Computed values

* K2MnPdBr6 (space group P21/c): r²SCAN+U+rVV10 mass per unit volume 4.25 g/cm³, energy above the lowest-energy combination of other phases 34 meV per atom
* V9Pt (space group R-3m): GGA-PBE mass per unit volume 8.01 g/cm³, energy above the lowest-energy combination of other phases 24 meV per atom, atomisation energy per atom 5.57 eV atom⁻¹, total density of states (TDOS) at EF 1.03 per eV per atom